Calculations on K₂ZnCr₂O₈·2H₂O [C2/c] with r²SCAN yield a potassium electric field gradient (V_zz) of -1.68 ×10²¹ V/m², a potassium electric field gradient (EFG) asymmetry parameter of 0.82, a magnitude of C_Q(K) of 2.45 MHz, a highest NQR transition frequency for K of 1.35 MHz, a zinc electric field gradient (V_zz) of -0.94 ×10²¹ V/m² and a zinc electric field gradient (EFG) asymmetry parameter of 0.59.

With r2SCAN+rVV10, we obtain for Fm-3m Co(111) on P6222 TaGe2(0001) a work of separation per unit area of 3.61 J m⁻², a closest atomic contact across the interface of 2.31 angstrom and a V_CPD of 0.684 eV.